Calculated properties

Task: estimate the r²SCAN result for Na6OS2 (P-62m).
Answer: computed band gap 2.12 eV

Task: estimate the r²SCAN result for GeMg5Ni2 (I4/mcm).
Answer: net moment 0.00 μB per atom

Task: estimate the r²SCAN+U result for BaMn2O6Sr (Fm-3m).
Answer: largest atomic moment 2.55 μB, magnetisation 0.00 T and lead of parallel spins over the best other order -54 meV per magnetic atom

Q: What does r²SCAN give for C4CuSc3 (Immm)?
A: The share of sunlight that a flat surface absorbs is 53 %, the plasmonic quality −ε1/ε2 at 633 nm is 0.00, the reflectance at 633 nm is 46 % and the share of daylight that a film 10 nm thick passes is 45 %.

Task: estimate the r²SCAN+rVV10 result for Ag2IKS (Fmm2).
Answer: density 5.07 g/cm³, energy above competing phases 109 meV/atom and cohesive energy 2.99 eV/atom

Q: What does LDA give for γ-CMo?
A: The density of states within about 0.2 eV of the Fermi level is 0.220 states/eV per atom and the mean Fermi velocity is 5.469 10⁵ m/s.

Task: estimate the LDA result for AgFSrTe (P4/nmm).
Answer: hole mass (harmonic mean over directions) 0.400 m_e

Task: estimate the r²SCAN+rVV10 result for Br2O2Pb3 (Pnma).
Answer: hole mass in the heaviest direction 6.83 mₑ, holes' distance to the next band at their edge 0.08 eV, electrons' least distance to the next band, among the states near their edge 0.00 eV, holes' least distance to the next band, among the states near their edge 0.00 eV, distance from the electrons' edge to the other spin's 0.00 eV and distance from the holes' edge to the other spin's 0.00 eV